DFT results

trigonal ordered Ge0.125Si0.875O2 (P3121, #152), O 1s core level by hybrid DFT (HSE06) -> binding energy from the valence band top 527.76 eV
alpha-PbO2-type MgH2, Mg 2p3/2 core level by hybrid DFT (HSE06) -> binding energy from the valence band top 48.20 eV
rutile TiO2 (P42/mnm, #136), Ti 2p3/2 core level by hybrid DFT (HSE06) -> binding energy from the valence band top 455.80 eV
α-SrSiO3 (C2/c), Si 2p3/2 core level by hybrid DFT (HSE06) -> binding energy from the valence band top 98.47 eV
wurtzite CdS, Cd 3d core level, reference: cadmium, in space group 194 by DFT (r2SCAN) -> binding energy from the valence band top 404.03 eV, binding energy shift -1.17 eV, initial state part of the shift -2.34 eV, screening part of the shift 1.17 eV